Simulation summary

crystal & symmetry & system & functional & result \\
\hline
Ni$_{4}$S & P$\bar{4}$2$_{1}$c, tetragonal & - & r2SCAN meta-GGA & quadrupole coupling size (S) 1.69 MHz; highest NQR line (S) 0.844 MHz \\
BiSb$_{3}$Te$_{6}$ & Pm, monoclinic & temperature: 300, bands: hse06, doping: 19 & Boltzmann transport at a constant relaxation time (r2SCAN's bands fitted to HSE06's, with spin-orbit coupling) & Seebeck coefficient with 10¹⁹ holes per cm³ at 300 K from the bands alone 260 μV/K; conductivity mass with 10¹⁹ holes per cm³ at 300 K 0.15 mₑ; complexity factor with 10¹⁹ holes per cm³ at 300 K 10.8; peak power factor with holes at 300 K for 10 fs 19.1 μW/(cm K²); peak power factor with holes at 300 K for 10 fs along the best axis 22.7 μW/(cm K²); ratio of the best axis's peak power factor with holes at 300 K to the worst axis's at that doping 1.9 \\